First-principles data

hexagonal Y3MnAlS7 in P6_3, no. 173 | DFT-r2SCAN | Weiss temperature: -399 K | slowest spin-wave velocity v_sw: 1.2 km s⁻¹
orthorhombic SrY2S4 in Cmcm, no. 63 | r2SCAN+rVV10 | E_hull: 15 meV/atom | cohesive energy (E_coh): 5.75 eV atom⁻¹ | mass density: 3.81 g/cm³; vs experiment: SrY2S4 (Th3P4 type, I-43d): density 4.25 g/cm³ (X-ray density)
monoclinic RbMnPuSe3 in P2_1/m, no. 11 | r2SCAN+rVV10 shifted to the HSE06 gap | theoretical absorption threshold measured from the band-gap energy: 0.39 eV | absorption threshold for vertical transitions at α = 10 μm⁻¹: 3.29 eV | α_dir(589 nm): 0.00 per μm | ideal solar conversion efficiency of a 0.5 micron thick PV cell without phonon-assisted absorption: 10.3 %
trigonal CoAg in P-3m1, no. 164, cadmium at the silver position (Cd_Ag) (site 3 of 3), 16.7% Cd substitution | PBEsol+DMFT | largest long-lived d-shell local moment in the paramagnetic state: 1.515 μB | largest instantaneous d-shell moment m_inst: 1.829 μB
monoclinic lanthanum dititanate (La2Ti2O7) in P2_1, no. 4 | DFT-r2SCAN | vibrational frequency with the highest IR intensity: 184 cm^-1 | integrated IR intensity (strongest peak): 1740 km/mol | total infrared intensity: 16231 km/mol | max. polar LO freq.: 823 cm^-1
tetragonal FePd5Ag2 in I4/mmm, no. 139 | r2SCAN+SOC | MAE/V: -0.99 MJ/m³ | MCA energy: -0.76 meV per magnetic atom
tetragonal CaSc2Mg3 in P4/mmm, no. 123 | DFT-r2SCAN | average Bader volume of Ca: 17.8 Å^3 | average Bader volume of Sc: 19.4 Å^3 | average Bader volume of Mg: 32.5 Å^3
cubic dibarium silicide (Ba2Si) in Fm-3m, no. 225 | DFT-r2SCAN | bulk/shear modulus ratio: 1.85 | longitudinal sound velocity v_L: 3.14 km s⁻¹ | transverse sound velocity: 1.76 km s⁻¹ | v_m: 1.96 km s⁻¹ | Debye temperature T_D: 167 K | minimum lattice thermal conductivity: 0.30 W/(m·K)
monoclinic Ni4TaNb3Sb4O24 in P2, no. 3 | r2SCAN+U | energy of the lowest non-ferromagnetic order relative to the ferromagnetic state: -5 meV per magnetic atom
Ba2TiS4 in Pnma, at 300 K | r2SCAN+rVV10 | lattice thermal conductivity along the a axis within a single 100 nm grain: 0.54 W/(m·K) | lattice thermal conductivity κ_L of an individual 100 nm crystallite along the b axis: 0.54 W/(m·K) | intragranular κ_lat along the c axis (grain size 100 nm): 0.40 W/(m·K)
orthorhombic YSc4Hf in Amm2, no. 38 | DFT-r2SCAN | magnetisation μ_0M: 0.14 T | spin polarization at E_F: -5 %
AgCuPdF6 in P42nm | r2SCAN+U | spin polarization at E_F: -100 %
hexagonal LaPd2In in P6_3/mmc, no. 194 | DFT-r2SCAN | Re ε_r at 633 nm wavelength: -4.9 | imaginary part of the relative permittivity at 633 nm: 6.6
tetragonal lithium oxide (Li2O) in P4_2/mnm, no. 136, (210) surface plane | DFT-r2SCAN | surface energy per unit area: 0.89 J m-2
tetragonal MgCo4As2 in P4_2/mnm, no. 136 | r2SCAN+SOC | spin-only magnetisation: 0.62 T
tetragonal Rh2UO6 in P4_2/mnm, no. 136, electrons | r2SCAN+SOC (remark: The undoped crystal's own electrons and holes change the coefficient by 10 μV/K or more up to 10¹⁸ per cm³ at 300 K, up to 10²⁰ at 600 K and up to 10²¹ at 900 K, and the second set's often at heavier doping and lower temperature too. Those values, of which some even have their sign reversed, hang on the gap, and on giving electrons and holes the same relaxation time. r2SCAN usually makes a gap too narrow. HSE06 gives these bands a gap of 1.96 eV; The electrons are so heavy that they may hop rather than move in bands, which the calculation assumes) | thermoelectric power at 600 K and a carrier density of 1e+18 cm⁻³: 452 μV/K | thermoelectric power at 600 K and a carrier density of 1e+19 cm⁻³: 426 μV/K | thermoelectric power at 600 K and a carrier density of 1e+20 cm⁻³: -115 μV/K | thermoelectric power at 600 K and a carrier density of 1e+21 cm⁻³: -225 μV/K
CaAu3AlSn in C2/c | DFT-r2SCAN | 5d-projected electron count per Au site in the occupied bands: 9.7 | occupied Au 5d band centre relative to E_F: -5.08 eV | 3p-projected electron count per Al site in the occupied bands: 2.3 | occupied Al 3p band centre relative to E_F: -4.13 eV | 5s-projected electron count per Sn site in the occupied bands: 1.7 | occupied Sn 5s band centre relative to E_F: -7.18 eV
tetragonal Ti2CrGe2 in P4/mbm, no. 127 | r2SCAN+SOC | spin-only magnetisation: 0.17 T
tetragonal MnAu5Al in P4/mmm, no. 123 | DFT-PBEsol | net spin moment: 0.65 μB/atom
S-Ge-Te glass (30 at.% Ge and 20 at.% Te, balance S) | r2SCAN+rVV10 (remark: a learned potential made the glass; this method failed its lab check; its conductivities tend to be low) | Allen–Feldman thermal conductivity κ_AF at T = 600 K: 0.173 W/(m·K)
rhombohedral gadolinium metaborate (GdB3O6) in R3c, no. 161 | DFT-r2SCAN | net spin moment: 0.00 μB/atom
substitutional C on Ge or Si sites at the Si0.5Ge0.5/Si(111) interface, 1.95×10¹⁴ atoms/cm² | DFT-HSE06 (remark: the alloy is an ordered stand-in) | energy with respect to the main interfacial site when replacing Si in the silicon interior: 0.09 eV | substitutional impurity energy in the second atomic plane of silicon, referenced to the principal interface site: 0.02 eV | energy of the Si-site substitutional defect in the first atomic layer on the Si0.5Ge0.5 side, relative to the primary interface site: 0.00 eV | site energy when replacing germanium in the interior of Si0.5Ge0.5, with the main interface site taken as zero: 0.12 eV
monoclinic Sn2PO4 in C2, no. 5 | r2SCAN+rVV10 | Sn-5s N(E_F) per eV per Sn atom: 0.051 | Sn-5p N(E_F) per eV per Sn atom: 0.15 | P-3p N(E_F) per eV per P atom: 0.005 | O-2p N(E_F) per eV per O atom: 0.010
monoclinic SmPN3 in C2/c, no. 15 | DFT-r2SCAN | formation energy: -1.01 eV atom⁻¹